With r2SCAN+rVV10, we obtain for trigonal Cd3HgZn2Te6 (space group P3m1) a ΔEf of -0.44 eV per atom.
With r2SCAN+rVV10, we obtain for hexagonal SnZnS2 (space group P6_3mc) a ΔEf of -0.67 eV per atom.
Calculations on a neutral Ta vacancy in TaW5Mo2 (space group Pbam) (32-atom cell) with HISS yield an electronic density of states near the Fermi level (within about 0.4 eV) of 0.405 states/eV per atom.
With r2SCAN+rVV10, we obtain for triclinic C9H14CuF3O3S (space group P-1) a stiffness coefficient c45 of 1.0 GPa, a stiffness coefficient c46 of 1.0 GPa and a stiffness coefficient c56 of 0.5 GPa.
With DFT (r2SCAN), we obtain for tetragonal Cr3Pd12Ag (space group P4/mmm) an average Cr Bader charge of 1.03 e, an average Pd Bader charge of -0.27 e and an average Ag Bader charge of 0.14 e.
Calculations on monoclinic Mg17InAl11 (space group Cm) with DFT (r2SCAN) yield a 5s-projected local density of states at the Fermi level per eV per indium atom of 0.076, a 5p-projected local density of states at the Fermi level per eV per indium atom of 0.31 and a 3p-projected local density of states at the Fermi level per eV per aluminum atom of 0.31.
Calculations on cubic CuMn2Se2S2 (space group F-43m) with DFT (r2SCAN) yield a shortest Cu–S bond length of 2.32 angstrom, a shortest Cu–Se bond length of 2.33 angstrom and a shortest Mn–S bond length of 2.42 angstrom.
With r2SCAN with spin–orbit coupling, we obtain for K2LiBaBr5 (space group Cmc21) a hole-band spin splitting of 2 meV, a spin-splitting parameter α of the valence band of 0.10 eV Å and a SOC-induced conduction-band spin splitting of 0.00 meV.
With DFT (r2SCAN), we obtain for Co2AlSi2 (space group P-3m1) (at 600 K) (remark: metallic, and in good metals electrons carry most of the heat; by r2SCAN, their part is 87 W/(m K) at 300 K; the lattice part leaves out scattering by electrons, so may be too high) a lattice thermal conductivity along the a axis of 7.3 W/m·K, a lattice thermal conductivity along the b axis of 7.3 W/m·K and a lattice thermal conductivity along the c axis of 5.8 W/m·K.
Calculations on orthorhombic Ca4Ru (space group Ibam) with r2SCAN+rVV10 yield an average volume of calcium atoms by Bader partitioning of 27.0 Å^3 and an average volume of ruthenium atoms by Bader partitioning of 60.1 Å^3.
Calculations on orthorhombic TlCuZrS3 (space group Cmcm) with r2SCAN with spin–orbit coupling (remark: The undoped crystal's own electrons and holes change the coefficient by 10 μV/K or more up to 10¹⁹ per cm³ at 900 K, and the second set's often at heavier doping and lower temperature too. Those values hang on the gap, and on giving electrons and holes the same relaxation time. r2SCAN usually makes a gap too narrow) yield a thermoelectric power of the undoped crystal at 600 K of 11 μV/K and a thermoelectric power of the undoped crystal at 900 K of -22 μV/K.
With DFT (r2SCAN), we obtain for monoclinic Ca2Hf3O8 (space group C2/m) (evaluated at temperature T = 600 K) a κph of 3.5 W/m·K, a κL (isotopically pure) of 3.5 W/m·K, a polycrystalline lattice thermal conductivity (100 nm grain size) of 2.6 W/m·K, a thermal diffusivity α (lattice only) of 1.3 mm²/s, an isochoric heat capacity Cv of 2.75 MJ/(m³ K) and a heat-capacity-weighted anharmonic phonon linewidth as a percentage of frequency of 4.1.